Computed values

| Formula | Space group | Functional | Result |
|---|---|---|---|
| Li₂SOH₂ | #31 | AFQMC | energy of cohesion 3.572 eV per atom |
| Tl₂Pu₃TeO₁₂ | #5 | r2SCAN | energy of cohesion 4.90 eV per atom; density ρ 7.42 g/cc; spin-orbit-corrected formation energy per atom -2.154 eV per atom |